DFT results

| Formula | Symmetry | Case | Functional | ε(+/0) − Ev [eV] | Ec − ε(+/0) [eV] |
|---|---|---|---|---|---|
| CaIn2O4 | Fd-3m | Sn on In's site | HSE06 hybrid DFT | 3.51 | 0.05 |